Simulation summary

compound & symmetry & method & result \\
\hline
MnIr2Pt & P4/mmm & r²SCAN+SOC & m_orb(Ir) for M ∥ c -0.037 Bohr magnetons; orbital magnetic moment of iridium with spins along the a axis -0.044 Bohr magnetons \\
Li4Ca3Cr2N6 & C2/m & r²SCAN+SOC & orbital magnetic moment of chromium with spins along the b axis -0.016 Bohr magnetons \\
Mn3AuN & Pm-3m & r²SCAN+SOC & orbital magnetic moment of manganese with spins along the a axis 0.007 Bohr magnetons; orbital magnetic moment of gold with spins along the a axis 0.075 Bohr magnetons; orbital magnetic moment of nitrogen with spins along the a axis -0.003 Bohr magnetons \\
Ni3Pd2AuSe8 & R3m & r²SCAN+SOC & m_orb(Ni) for M ∥ c 0.029 Bohr magnetons; orbital magnetic moment of nickel with spins along the a axis 0.029 Bohr magnetons; orbital magnetic moment of gold with spins along the a axis 0.009 Bohr magnetons \\
Y2CoNi3P4 & P-4m2 & r²SCAN+SOC & m_orb(Co) for M ∥ c 0.048 Bohr magnetons \\
Fe2As3 & R-3c & r²SCAN+SOC & orbital magnetic moment of iron with spins along the a axis 0.047 Bohr magnetons \\
Ru2FeSi & Fm-3m & r²SCAN+SOC & orbital magnetic moment of iron with spins along the a axis 0.050 Bohr magnetons \\
Ta2CoAs & P2_1/m & r²SCAN+SOC & orbital magnetic moment of cobalt with spins along the b axis 0.063 Bohr magnetons \\